Computed values

Sr2AlPN4 [I-4] by an estimate of Ce³⁺'s light (r2SCAN+U ΔSCF and a learned potential's force constants, scaled to measurement) → estimated energy of Ce³⁺'s 5d-4f emission 2.43 eV